[r2SCAN] tetragonal Nd2Fe2O3Se2 [No. 139], evaluated at temperature T = 300 K: κL along a in a single 100 nm grain = 4.8 W m⁻¹ K⁻¹, grain-interior phonon thermal conductivity parallel to b at 100 nm grain size = 4.8 W m⁻¹ K⁻¹, c-axis lattice thermal conductivity of a single 100 nm grain = 0.91 W m⁻¹ K⁻¹
[r²SCAN + SOC] tetragonal MgZrPt2Sb2 [No. 122], hole carriers (remark: The undoped crystal's own electrons and holes change the coefficient by 10 μV/K or more up to 10¹⁹ per cm³ at 600 K and up to 10¹⁹ at 900 K, and the second set's often at heavier doping and lower temperature too. Those values hang on the gap, and on giving electrons and holes the same relaxation time. HSE06 gives these bands a gap of 0.46 eV): max. power factor/τ (T = 300 K) = 4.6 ×10¹⁰ W/(m K² s), max. power factor/τ (T = 600 K) = 15 ×10¹⁰ W/(m K² s), max. power factor/τ (T = 900 K) = 30 ×10¹⁰ W/(m K² s)
[r²SCAN + SOC] cubic platinum dibismuthide, hole carriers (remark: The undoped crystal's own electrons and holes change the coefficient by 10 μV/K or more up to 10²¹ per cm³ at 300 K, up to 10²¹ at 600 K and up to 10²¹ at 900 K, and the second set's often at heavier doping and lower temperature too. Those values hang on the overlap, and on giving electrons and holes the same relaxation time. HSE06 gives these bands no gap): 600 K Seebeck coefficient when doped to 1e+18 carriers per cubic centimeter = 12 μV/K, 600 K Seebeck coefficient when doped to 1e+19 carriers per cubic centimeter = 12 μV/K, 600 K Seebeck coefficient when doped to 1e+20 carriers per cubic centimeter = 15 μV/K, 600 K Seebeck coefficient when doped to 1e+21 carriers per cubic centimeter = 30 μV/K
[r2SCAN] orthorhombic BaCaAu3 [No. 63]: ε2 at 0.5 eV excluding the intraband (Drude) term = 51, ε2 at 0.75 eV excluding the intraband (Drude) term = 29, ε2 at 1 eV excluding the intraband (Drude) term = 15, ε2 at 1.25 eV excluding the intraband (Drude) term = 17, ε2 at 1.5 eV excluding the intraband (Drude) term = 17, ε2 at 2 eV excluding the intraband (Drude) term = 10
[r²SCAN+rVV10 with HSE06 band edges] SrO (100) with a ZrSi2 (010) overlayer (remark: this method failed a lab check: a barrier's change between two metals on one substrate): Schottky barrier height for electrons = 0.630 eV, Schottky barrier height for holes = 4.14 eV
[r2SCAN] rhombohedral Ga4C3 [No. 166]: density ρ = 6.06 g/cm^3, cohesive energy per atom = 4.42 eV/atom
[r2SCAN] orthorhombic Nb2Pd3Se8 [No. 55], evaluated at temperature T = 300 K: phonon thermal conductivity along the a axis = 2.9 W m⁻¹ K⁻¹, lattice thermal conductivity along the b axis = 2.0 W m⁻¹ K⁻¹, lattice part of the thermal conductivity along c = 20 W m⁻¹ K⁻¹
[HSE06] rhombohedral Mn2Fe3Sb(PO4)6 [No. 146]: highest Mn on-site moment magnitude within atom-centered spheres = 4.35 Bohr magnetons, highest Fe on-site moment magnitude within atom-centered spheres = 4.08 Bohr magnetons
[r²SCAN+U] monoclinic SrCr(PO4)2 [No. 12]: saturation magnetization = 0.16 T
[r²SCAN+rVV10 with HSE06 band edges] Fm-3m RbCl(100) on I4/mmm Ca4As2O(001): valence band lineup (RbCl measured from Ca4As2O) = -4.38 eV, conduction band lineup (RbCl measured from Ca4As2O) = 0.05 eV
[r2SCAN] Lu2Nb2SiO9 [C2/m] (remark: doubtful: the gap is so narrow that the bands may be inverted): conduction-band effective mass = 1.25 m_0
[r2SCAN] La7Rh5 [C2/m]: CIELAB lightness L* = 77, a* value = -1, colour coordinate b* = 2, CIELAB chroma C* = 2
[r²SCAN+rVV10] cubic AlV2Te4 [No. 227]: G = 25.5 GPa, Young's modulus E = 67.4 GPa, Poisson's ratio (μ) = 0.32, density ρ = 5.62 g/cm^3, B = 62.5 GPa, universal anisotropy index A^U = 0.09
[r2SCAN] cubic CaBe13(111) slab [No. 226], top layer a half-occupied layer of Ca, then 3 Be: workfunction = 3.8 eV
[r²SCAN + SOC] monoclinic Zr2CoNi6 [No. 12]: m_orb(Co) for M ∥ b = 0.072 Bohr magnetons
[r2SCAN] rhombohedral BaAu3 [No. 166]: plasma frequency ωp = 4.41 eV, RMS Fermi velocity = 8.52 ×10⁵ m/s, figure of merit ρ0λ = 23.5 ×10⁻¹⁶ Ω m², ħω_p,min = 1.92 eV, maximum plasma frequency = 5.23 eV, resistivity scaling figure of merit ρλ for the best axis = 17.3 ×10⁻¹⁶ Ω m²